First-principles data

* TaUCaO$_{6}$ (P$\bar{3}$1c, No. 163): r2SCAN+U magnetic moment 1.00 μB/formula unit
* C14 Fe$_{2}$Sc (P6$_{3}$/mmc, No. 194): PBE+D3 magnetic moment per formula unit 2.48 μB
* SnMn$_{3}$ (P6$_{3}$/mmc, No. 194): PBEsol+SOC (remark: other calculations of this phase find no net moment) total spin moment 4.94 μB/formula unit
* KNbO3 (Amm2): r2SCAN+rVV10 total magnetic moment 0.00 μB per formula unit
* santarosaite (copper(II) metaborate): revPBE (remark: in its own antiferromagnetic order) net moment per formula unit 0.00 μB
* NiLuC$_{2}$ (Cm, No. 8): r2SCAN total spin moment 0.00 μB per formula unit
* Y2Si (Pnma): r2SCAN net magnetic moment 1.8 μB/formula unit
* Ru2Ir5Co5 (P3m1): r2SCAN (remark: another spin order may be lower) total spin moment per formula unit 10.61 μB